{"compound": "monoclinic Ca₅(BO₃)₃F", "space_group": "Cm, #8", "system": "F vacancy defect (v(F))", "method": "HSE06", "transition level above valence band (+1/0) [eV]": 3.55, "transition level below conduction band (+1/0) [eV]": 2.49, "transition level above valence band (0/-1) [eV]": 5.11, "transition level below conduction band (0/-1) [eV]": 0.93}
{"compound": "cubic Ba₃GaO(110) surface", "space_group": "Pm-3m, #221", "method": "r²SCAN", "work function [eV]": 2.07}
{"compound": "Zr2CoGa3", "space_group": "P63/mmc", "method": "r²SCAN", "mean Bader basin volume (Zr) [Å³]": 15.7, "mean Bader basin volume (Co) [Å³]": 15.2, "mean Bader basin volume (Ga) [Å³]": 16.8}
{"compound": "P_Si substitutional defect at the Si(111)-SiO₂ interface, abrupt-interface model", "system": "1.95 x 10^14 cm^-2", "method": "HSE06", "remark": "an idealized interface; this method failed its lab check", "segregation energy (from the interior of Si) [eV]": -0.27}
{"compound": "rhombohedral UHSeS", "space_group": "R3m, #160", "method": "r2SCAN+rVV10", "electron mass (in the ab plane) [m_e]": 5.6}
{"compound": "rhombohedral Ba₂MgAu₆Al", "space_group": "R-3m, #166", "method": "r²SCAN", "mean Bader charge (Ba) [e]": 1.40, "mean Bader charge (Mg) [e]": 1.56, "mean Bader charge (Au) [e]": -1.06, "mean Bader charge (Al) [e]": 2.01}
{"compound": "rock-salt ErSb", "system": "electron transport", "method": "HSE06", "Seebeck coefficient at 600 K (doping 1e+18 per cm³) [μV/K]": -9, "Seebeck coefficient at 600 K (doping 1e+19 per cm³) [μV/K]": -9, "Seebeck coefficient at 600 K (doping 1e+20 per cm³) [μV/K]": -10, "Seebeck coefficient at 600 K (doping 1e+21 per cm³) [μV/K]": -16}
{"compound": "C7H6CdN4S2", "space_group": "P21/c", "method": "r2SCAN+rVV10", "electron mass (normal to the bc plane) [m_e]": 5.8, "electron mass (along c) [m_e]": 19}
{"compound": "Mg6RhPd", "space_group": "I4/mmm", "method": "r²SCAN", "resistivity times mean free path along worst axis [×10⁻¹⁶ Ω m²]": 15.9}
{"compound": "triclinic C₁₁H₁₁ClN₂O₂S", "space_group": "P-1, #2", "method": "r2SCAN+rVV10", "distance to the next valence band [eV]": 0.05}
{"compound": "tetragonal Y₂MgIr₄Si₃", "space_group": "P-4m2, #115", "method": "r²SCAN", "wavelength (dip in reflectance) [nm]": 400, "reflectance (dip in reflectance) [%]": 44}
{"compound": "monoclinic BaPtAs₂", "space_group": "Cm, #8", "method": "r2SCAN+rVV10", "states at the Fermi level [per eV per atom]": 0.11}
{"compound": "orthorhombic KPbPaS₄", "space_group": "Imma, #74", "method": "r2SCAN+rVV10 shifted to the HSE06 gap", "refractive index at long wavelengths": 2.35, "electronic permittivity": 5.50, "refractive index at 589 nm": 2.52, "birefringence at long wavelengths": 0.165, "birefringence at 589 nm": 0.209, "onset of direct absorption at 1 per μm [eV]": 2.90}
{"compound": "tetragonal Ca₄YSe₅", "space_group": "I4/m, #87", "method": "r2SCAN+rVV10", "unscreened plasma energy of free electrons [eV]": 2.96, "least unscreened plasma energy over polarisations [eV]": 2.82, "lowest plasmon [eV]": 1.37, "width of clear window above plasmon [eV]": 2.06, "sunlight absorbed by an opaque piece [%]": 73, "daylight through a 10 nm film [%]": 94}
{"compound": "rhombohedral ordered SnTe₀.₂₅Se₁.₇₅", "space_group": "R3m, #160", "method": "r2SCAN+rVV10", "formation energy [eV per atom]": -0.39}
{"compound": "monoclinic Ta₂NiSe₇", "space_group": "C2/m, #12", "method": "r2SCAN+rVV10", "volume [Å³ per atom]": 21.6}